First-principles data

At the PET-OMat-S (machine-learned potential) level, MnFe2CoNi8 (space group No. 99) shows a volume of the conventional unit cell (Z = 1) of 133.1 Å³.
At the r²SCAN+rVV10 level, KRbI2O6 (space group No. 6) shows a unit cell volume of 175.6 Å³ and a number of formula units Z of 1.
At the rev-vdW-DF2 level, H12CuGeN2O6 (space group No. 2) shows a volume of the unit cell of 157.6 Å³, a number of atoms in the cell of 22 and a volume per atom of 7.166 Å³.
According to r²SCAN+U, RbCeCl4 (space group Pnma) has a unit cell volume of 662.9 Å³ and a number of formula units Z of 4.